Task: estimate the r²SCAN+U result for CeZrF7 in P21.
Answer: C46 2.5 GPa

Task: estimate the HSE06 result for Bi2O2(TeO3) in Cmc21, No. 36.
Answer: formation energy -1.1 eV atom⁻¹

Q: What does r2SCAN give for YRuGe (yttrium ruthenium germanide) in Pnma, No. 62?
A: The interband contribution to ε2 at 0.5 eV is 44, the interband contribution to ε2 at 0.75 eV is 27, the interband contribution to ε2 at 1 eV is 23, the interband contribution to ε2 at 1.25 eV is 26, the interband contribution to ε2 at 1.5 eV is 22 and the interband contribution to ε2 at 2 eV is 16.

Q: What does BEEF-vdW give for Ti4AuGaC2 in P-6m2?
A: The formation energy is -0.7 eV atom⁻¹.

Q: What does r2SCAN give for BaSrSn6 intermetallic in P-6m2, No. 187?
A: The ρλ along the worst axis is 47.4 ×10⁻¹⁶ Ω m².

Task: estimate the r²SCAN+rVV10 result for MgSb2Te4 in R-3m, No. 166.
Answer: formation energy -0.4 eV atom⁻¹

Q: What does r2SCAN give for Y2NiRh4P3 in P-4m2?
A: The density of states at the Fermi level is 0.53 per eV per atom.

Task: estimate the r2SCAN result for ZrIrPt2 intermetallic in P4/mmm, No. 123.
Answer: computed band-gap energy (incl. SOC) 0.00 eV

Q: What does r²SCAN+rVV10 give for LaY2In3Te6 (lanthanum yttrium indium telluride) in C2/m, No. 12 (at 300 K)?
A: The intragranular κ_lat along the a axis (grain size 100 nm) is 0.92 W/m-K, the b-axis lattice thermal conductivity of a single 100 nm grain is 0.85 W/m-K and the lattice thermal conductivity κL of an individual 100 nm crystallite along the c axis is 0.70 W/m-K.

Task: estimate the r2SCAN result for CaAg2SnF8 (calcium silver tin fluoride) in P2/m, No. 10.
Answer: C44 15.6 GPa, C55 15.0 GPa, C66 29.1 GPa, C15 -1.3 GPa, C25 -2.5 GPa and C35 -7.3 GPa

Q: What does r2SCAN give for Mn3Ir intermetallic in P63/mmc, No. 194?
A: The average Bader charge of Mn is 0.53 e and the average Bader charge of Ir is -1.59 e.

Task: estimate the r2SCAN result for Ti2MoSn in P4/mmm.
Answer: mean atomic volume 17 Å3/atom